DFT results

Ba$_2$Zn$_2$SnAs in P-6m2, no. 187 by AM05 → unit cell volume 170.8 Å³, number of atoms in the cell 6